{"compound": "C6H6N2O", "space_group": "P21/c", "method": "r2SCAN+rVV10", "average QTAIM charge of C [e]": 0.43, "average QTAIM charge of H [e]": 0.22, "average QTAIM charge of O [e]": -1.27, "average QTAIM charge of N [e]": -1.32}
{"compound": "hexagonal V4GeC2Sb", "space_group": "P-6m2, no. 187", "method": "DFT-r2SCAN", "R(450 nm) [%]": 48, "R(550 nm) [%]": 52, "R(633 nm) [%]": 54, "R(650 nm) [%]": 54}
{"compound": "diamond cubic silicon", "system": "point defect Si_i", "method": "r2SCAN with HSE06 band edges", "remark": "further charges may be stable", "ε(2+/0) − E_v [eV]": 0.68, "E_c − ε(2+/0) [eV]": 0.46, "ε(0/-) − E_v [eV]": 1.11, "E_c − ε(0/-) [eV]": 0.04}
{"compound": "triclinic C16H8F4I2N4", "space_group": "P-1, no. 2", "method": "r2SCAN+rVV10", "principal EFG component V_zz at the I site [×10²¹ V/m²]": 133, "asymmetry parameter η of the I EFG tensor": 0.07, "absolute value of eQV_zz/h at the iodine nucleus [MHz]": 2205, "highest I NQR frequency [MHz]": 661}
{"compound": "tetragonal Ba3Lu2S6", "space_group": "I4/mmm, no. 139", "method": "MACE-MPA-0 (machine-learned potential)", "atomic volume [Å³/atom]": 29.7}
{"compound": "tetragonal Rb2HgO2", "space_group": "I4/mmm, no. 139", "method": "DFT-r2SCAN", "bulk modulus K [GPa]": 29}
{"compound": "monoclinic Na2Si2O3Se2", "space_group": "C2, no. 5", "method": "DFT-r2SCAN", "density [g/cm3]": 2.76, "cohesive energy E_c [eV/atom]": 4.86}
{"compound": "melt-quenched amorphous Sb40Te60", "method": "r2SCAN+rVV10", "remark": "a learned potential made the glass; this method failed its lab check; its conductivities tend to be low", "100 K thermal conductivity by the Allen-Feldman (AF) method [W m-1 K-1]": 0.152, "150 K thermal conductivity by the Allen-Feldman (AF) method [W m-1 K-1]": 0.159, "200 K thermal conductivity by the Allen-Feldman (AF) method [W m-1 K-1]": 0.162, "250 K thermal conductivity by the Allen-Feldman (AF) method [W m-1 K-1]": 0.163, "400 K thermal conductivity by the Allen-Feldman (AF) method [W m-1 K-1]": 0.164, "500 K thermal conductivity by the Allen-Feldman (AF) method [W m-1 K-1]": 0.165}
{"compound": "LiNdGeO4", "space_group": "Pbcn", "system": "at 300 K", "method": "DFT-r2SCAN", "median free path of the heat carriers [nm]": 35, "median speed of heat-carrying phonons [km s⁻¹]": 3.1, "median τ of heat-carrying phonons [ps]": 9.4}
{"compound": "monoclinic PbGa2NpCl8", "space_group": "P2/m, no. 10", "method": "r2SCAN+rVV10", "principal EFG component V_zz at the Pb site [×10²¹ V/m²]": 14.3, "asymmetry parameter η of the Pb EFG tensor": 0.99, "principal EFG component V_zz at the Ga site [×10²¹ V/m²]": 4.07, "asymmetry parameter η of the Ga EFG tensor": 0.47, "absolute value of eQV_zz/h at the gallium nucleus [MHz]": 16.8, "highest Ga NQR frequency [MHz]": 8.72}
{"compound": "monoclinic Sr4MoO6", "space_group": "C2/c, no. 15", "method": "r2SCAN+U", "stiffness matrix element C46 [GPa]": 10.5}
{"compound": "Rb4ZrO4", "space_group": "P-1", "method": "DFT-r2SCAN", "energy above the ground-state hull [meV atom⁻¹]": 0.0, "cohesive energy E_c [eV/atom]": 4.43, "density [g/cm3]": 3.99}